Calculated properties

alpha-Na2O3Pt in No. 15; HSE06 hybrid DFT; calculated direct gap Eg^dir 3.33 eV
indium scandium oxide InScO2 in No. 166; r2SCAN meta-GGA (remark: without LO-TO splitting); highest phonon wavenumber at q = 0 (without LO–TO splitting) 607 1/cm
F9O3V4 in No. 1; r2SCAN+U; mean net atomic charge of V from Bader analysis 2.28 e; mean net atomic charge of O from Bader analysis -0.89 e; mean net atomic charge of F from Bader analysis -0.71 e
SrSnO3/CaxPb1−xSnO3 (x = 0.5) on a (001) SrSnO3 substrate; a dielectric-dependent hybrid + spin-orbit coupling (remark: this method failed a lab check: barrier for electrons); conduction band offset (Ca0.5Pb0.5SnO3 relative to SrSnO3) 0.310 eV
trigonal SnS2(0001) on a rhombohedral Sr2NI(10-11) substrate; r2SCAN+rVV10 with HSE06 band edges; valence band offset (SnS2 relative to Sr2NI) -1.38 eV; conduction band offset (SnS2 relative to Sr2NI) -1.90 eV
BaGeIrO6 in No. 163; r2SCAN meta-GGA; bulk modulus K 106 GPa
cadmium aluminum telluride Cd2Al2Te5 in No. 5; HSE06 hybrid DFT; calculated direct gap Eg^dir 2.31 eV
La2Cu2O5 in Pbam, transition: Néel; HSE06 fit to orders; mean-field T_N from exchange constants fitted to magnetic orderings in HSE06 475 K; Curie–Weiss temperature ΘCW from a spin-model fit to HSE06 energies of magnetic orders -501 K; width of the magnon spectrum from mapping HSE06 energies of magnetic orders onto a spin model 247 meV
delafossite CeKS2; r2SCAN+rVV10; E above hull 0.0 meV/atom; cohesive energy per atom 5.00 eV atom⁻¹; calculated density 3.62 g cm⁻³
Sc-Ni-Ga-Sn compound Sc3NiGa3Sn2 in No. 189; r2SCAN meta-GGA; main component Vzz of the EFG tensor at Sn -13.9 ×10²¹ V/m²; ηQ(Sn) 0.00
Sr2Ca2As2O in I4/mmm, at 600 K; r2SCAN+rVV10; upper cut-off frequency enclosing 50% of the integrated spectral thermal conductivity κ(ω) 62 1/cm; upper cut-off frequency enclosing 90% of the integrated spectral thermal conductivity κ(ω) 234 1/cm
Y-Sc-In compound YSc2In in No. 119; r2SCAN meta-GGA; ε″ (interband, 0.5 eV) 61; ε″ (interband, 0.75 eV) 41; ε″ (interband, 1 eV) 30; ε″ (interband, 1.25 eV) 26; ε″ (interband, 1.5 eV) 24; ε″ (interband, 2 eV) 18
Mg3RhIn3Ge2 in P-62m; r2SCAN meta-GGA; volume-specific absorption cross-section σ_abs/V of a small sphere in H₂O (400–700 nm) 12 μm²/μm³; volume-specific absorption cross-section σ_abs/V of a small sphere in H₂O (700–1350 nm) 3.7 μm²/μm³
calcium manganese copper germanide Ca2Mn3CuGe4 in No. 115; r2SCAN meta-GGA; main component Vzz of the EFG tensor at Ca -0.35 ×10²¹ V/m²; ηQ(Ca) 0.62; absolute value of the nuclear quadrupole coupling constant of calcium 0.342 MHz; frequency of the uppermost Ca NQR line 0.070 MHz; main component Vzz of the EFG tensor at Cu 0.25 ×10²¹ V/m²; ηQ(Cu) 0.00
Ta-W-Ir-Ni compound TaWIrNi5 in No. 38; vdW-DF-cx; electronic density of states near the Fermi level (within about 0.2 eV) 0.692 states/eV per atom
Nb6PtGa in Pm-3; r2SCAN meta-GGA; bulk modulus K 195 GPa